r2SCAN+U run on FeMnSi2O6 in C2/c, no. 15, T = 600 K finished: a-axis lattice thermal conductivity of a single 100 nm grain = 1.8 W m⁻¹ K⁻¹, b-axis lattice thermal conductivity of a single 100 nm grain = 1.7 W m⁻¹ K⁻¹, κ_L ∥ c (within one 100 nm grain) = 3.8 W m⁻¹ K⁻¹
r²SCAN run on AgMnSnSe4 in Imma, at 300 K (remark: metallic, and in good metals electrons carry most of the heat; the lattice part leaves out scattering by electrons, so may be too high) finished: a-axis lattice thermal conductivity of a single 100 nm grain = 0.98 W m⁻¹ K⁻¹, b-axis lattice thermal conductivity of a single 100 nm grain = 1.4 W m⁻¹ K⁻¹, κ_L ∥ c (within one 100 nm grain) = 1.0 W m⁻¹ K⁻¹
r2SCAN+rVV10 run on In2SeS2 in I41md, no. 109, T = 300 K finished: a-axis lattice thermal conductivity of a single 100 nm grain = 1.1 W m⁻¹ K⁻¹, b-axis lattice thermal conductivity of a single 100 nm grain = 1.1 W m⁻¹ K⁻¹, κ_L ∥ c (within one 100 nm grain) = 0.84 W m⁻¹ K⁻¹
r2SCAN+U run on CeCrB2O6 in R-3, no. 148, T = 300 K finished: a-axis lattice thermal conductivity of a single 100 nm grain = 5.3 W m⁻¹ K⁻¹, b-axis lattice thermal conductivity of a single 100 nm grain = 5.3 W m⁻¹ K⁻¹, κ_L ∥ c (within one 100 nm grain) = 3.1 W m⁻¹ K⁻¹
r²SCAN run on Y2SiO5 in P21/c, no. 14, T = 300 K finished: a-axis lattice thermal conductivity of a single 100 nm grain = 2.0 W m⁻¹ K⁻¹, b-axis lattice thermal conductivity of a single 100 nm grain = 2.3 W m⁻¹ K⁻¹, κ_L ∥ c (within one 100 nm grain) = 2.5 W m⁻¹ K⁻¹
r²SCAN run on ZnCaOS in Pnma, no. 62, T = 300 K finished: a-axis lattice thermal conductivity of a single 100 nm grain = 3.9 W m⁻¹ K⁻¹, b-axis lattice thermal conductivity of a single 100 nm grain = 5.5 W m⁻¹ K⁻¹, κ_L ∥ c (within one 100 nm grain) = 2.9 W m⁻¹ K⁻¹
r2SCAN+rVV10 run on Al2SeS2 in C2/m, no. 12, T = 300 K finished: a-axis lattice thermal conductivity of a single 100 nm grain = 0.37 W m⁻¹ K⁻¹, b-axis lattice thermal conductivity of a single 100 nm grain = 7.5 W m⁻¹ K⁻¹, κ_L ∥ c (within one 100 nm grain) = 2.8 W m⁻¹ K⁻¹
r2SCAN+rVV10 run on K2S2 in P-62m, at 300 K finished: a-axis lattice thermal conductivity of a single 100 nm grain = 1.6 W m⁻¹ K⁻¹, b-axis lattice thermal conductivity of a single 100 nm grain = 1.6 W m⁻¹ K⁻¹, κ_L ∥ c (within one 100 nm grain) = 1.3 W m⁻¹ K⁻¹
r2SCAN+U run on Mn4SrO8 in C2/m, no. 12, T = 300 K finished: a-axis lattice thermal conductivity of a single 100 nm grain = 6.6 W m⁻¹ K⁻¹, b-axis lattice thermal conductivity of a single 100 nm grain = 15 W m⁻¹ K⁻¹, κ_L ∥ c (within one 100 nm grain) = 4.4 W m⁻¹ K⁻¹
r²SCAN run on TiMg2SiN4 in Pmn21, no. 31, T = 600 K finished: a-axis lattice thermal conductivity of a single 100 nm grain = 15 W m⁻¹ K⁻¹, b-axis lattice thermal conductivity of a single 100 nm grain = 11 W m⁻¹ K⁻¹, κ_L ∥ c (within one 100 nm grain) = 15 W m⁻¹ K⁻¹
r2SCAN+rVV10 run on GeSeS in Pmm2, no. 25, T = 300 K finished: a-axis lattice thermal conductivity of a single 100 nm grain = 20 W m⁻¹ K⁻¹, b-axis lattice thermal conductivity of a single 100 nm grain = 14 W m⁻¹ K⁻¹, κ_L ∥ c (within one 100 nm grain) = 0.63 W m⁻¹ K⁻¹
r²SCAN run on CeSr2O4 in Pbam, no. 55, T = 300 K finished: a-axis lattice thermal conductivity of a single 100 nm grain = 3.5 W m⁻¹ K⁻¹, b-axis lattice thermal conductivity of a single 100 nm grain = 3.4 W m⁻¹ K⁻¹, κ_L ∥ c (within one 100 nm grain) = 5.6 W m⁻¹ K⁻¹